HSE gives In8As7Sb (P-4m2) a volume of the unit cell (16 atoms) of 467.2 Å³.
r²SCAN gives Nb3WAl2B2 (P3m1) a volume of the unit cell (8 atoms) of 118.7 Å³ and a volume per atom of 14.84 Å³.
r²SCAN predicts that YPt2In (Fm-3m) has a volume of the unit cell of 309.1 Å³ and a number of atoms in the cell of 16.
rev-vdW-DF2 gives V2Sn3S6Se4 (P3m1) a volume of the unit cell of 330.8 Å³ and a number of atoms in the cell of 15.
LDA predicts that BiScSeTe2 (R-3m) has a volume of the unit cell (hexagonal axes) of 865.9 Å³ and a number of formula units Z of 6.
mBEEF gives KAlSeTe (I212121) a volume of the unit cell (Z = 4) of 532.8 Å³ and a volume per atom of 33.30 Å³.
HSE12 gives Co3CuN (Pm-3m) a volume of the unit cell of 53.16 Å³ and a number of formula units Z of 1.
GGA-PBEsol predicts that Ga3S4 (C2/m) has a volume of the unit cell (Z = 2) of 255.2 Å³ and a volume per atom of 18.23 Å³.
PET-OMat-S+D3(BJ) (machine-learned potential) gives zinc-blende ZnS (F-43m) a volume of the unit cell of 155.7 Å³ and a number of atoms in the cell of 8.
r²SCAN predicts that GeC (germanium carbide) (P3m1) has a volume of the unit cell (10 atoms) of 119.3 Å³ and a volume per atom of 11.93 Å³.
MACE-MPA-0 (machine-learned potential) gives Mg2CdO3 (Immm) a volume of the unit cell of 133.0 Å³ and a number of atoms in the cell of 12.
PET-OMat-S+D3(BJ) (machine-learned potential) gives K2SnBr6 (potassium hexabromostannate) (I4/m) a volume of the unit cell (18 atoms) of 584.2 Å³.
LDA gives SrRhGe2Si (I4mm) a volume of the unit cell (Z = 2) of 185.5 Å³.
r²SCAN gives AlY6Li (P-6m2) a volume of the unit cell of 228.2 Å³ and a number of formula units Z of 1.
r²SCAN+rVV10 gives Na2In2SnO6 (C2/m) a volume of the unit cell (22 atoms) of 291.1 Å³.
r²SCAN gives Cs2NiPdC4N4Br2 (I4/mmm) a volume of the unit cell of 631.5 Å³ and a number of atoms in the cell of 28.